Simulation summary

tetragonal Zr5C2N3 in I4/mmm / DFT-PBE / volume of the conventional unit cell 249.5 Å³ / number of formula units Z 2
hexagonal CaPb2 in P6_3/mmc / PET-OMat-S (machine-learned potential) / conventional cell volume (Z = 2) 197.1 Å³
SiSe2 in P6222 / DFT-PBEsol / cell volume 281.8 Å³ / number of atoms in the cell 9
rhombohedral Li6Hf2Zr5TiNi8In6Pb2 in R3m / DFT-HSE06 / conventional cell volume (hexagonal axes) 1459 Å³ / number of formula units Z 3
tetragonal MgTaNbO6 in P-42_1m / PET-OMat-S (machine-learned potential) / volume of the conventional unit cell 212.9 Å³ / number of atoms in the cell 18
monoclinic Ni2Mn3O8 in C2/m / r²SCAN+U / volume of the conventional unit cell 259.0 Å³ / number of formula units Z 2
monoclinic Ag7Al3 in C2/m / DFT-r2SCAN / unit cell volume (Z = 2) 330.4 Å³
tetragonal AgGa3As2Se2 in P-4m2 / r²SCAN+D3(BJ)-ATM / conventional cell volume 188.6 Å³ / number of atoms in the cell 8 / volume per atom 23.57 Å³
tetragonal ZnAl2S4 in I-4 / DFT-r2SCAN / unit-cell volume 291.6 Å³ / number of formula units Z 2
hexagonal ScSe in P6_3/mmc / DFT-r2SCAN / unit cell volume (4 atoms) 82.60 Å³ / volume per atom 20.65 Å³
monoclinic ordered Cs0.5Rb0.5I4 in Pc / DFT-PBE / unit cell volume (20 atoms) 1040 Å³
B1 NaI / DFT-r2SCAN / unit cell volume 266.8 Å³ / number of formula units Z 4 / volume per atom 33.35 Å³
Sr6Se2TeS3 in Cm / PET-OMAD-S (machine-learned potential) / cell volume V 698.3 Å³ / number of formula units Z 2
tetragonal Pt5Ni4Cu in P4/mmm / EAM (force field) / cell volume (10 atoms) 126.4 Å³
AgReO4 scheelite / DFT-PBE / volume of the unit cell 361.4 Å³ / number of formula units Z 4
tetragonal V2PdAuNi8 in P-4m2 / DFT-r2SCAN / volume of the unit cell 141.2 Å³ / number of formula units Z 1
rock-salt AlSb in Fm-3m / TPSS / cell volume V (8 atoms) 187.8 Å³
tetragonal Ac3Ni4Rh2B6C3 in I4/mmm / DFT-PBEsol / cell volume 447.5 Å³ / number of formula units Z 2
TaNb2Al in P4/mmm / PET-OMAD-S (machine-learned potential) / cell volume V (4 atoms) 68.65 Å³ / volume per atom 17.16 Å³
cubic perovskite NaMgF3 / DFT-PBEsol / unit cell volume 59.71 Å³ / number of formula units Z 1
tetragonal Pb2BaBN3 in P4/mmm / DFT-r2SCAN / unit cell volume 133.8 Å³ / number of formula units Z 1
tetragonal HfTiMoAu in P4mm / DFT-HSE06 / cell volume V (Z = 1) 70.09 Å³
post-perovskite CaIrO3 / DFT-PBEsol / cell volume V (Z = 4) 224.1 Å³ / volume per atom 11.20 Å³
orthorhombic Rb2PdBrCl2I in Amm2 / LAK / volume of the unit cell 493.7 Å³ / number of formula units Z 2
Hf2Zr3Se4Te6 in Cm / rVV10 / conventional cell volume 883.1 Å³ / number of formula units Z 2 / volume per atom 29.44 Å³
cubic W3Au in Pm-3n / DFT-PBEsol / conventional cell volume (Z = 2) 126.6 Å³ / volume per atom 15.83 Å³
tetragonal LiIn2SbTe2 in I-4m2 / DFT-PBEsol / cell volume (12 atoms) 396.8 Å³
triclinic SnSi3O8 in P1 / MACE-MPA-0 (machine-learned potential) / conventional cell volume 230.9 Å³ / number of formula units Z 1
monoclinic NiPt in P2/m / DFT-r2SCAN / cell volume V 397.5 Å³ / number of atoms in the cell 30
W5MoN6 in P-6m2 / DFT-PBEsol / cell volume V (12 atoms) 120.9 Å³
monoclinic InGaS3 in Cm / DFT-PBE / unit cell volume (10 atoms) 252.3 Å³ / volume per atom 25.23 Å³
CaCu5-type LaNi5 / optB88-vdW / unit cell volume (Z = 1) 85.86 Å³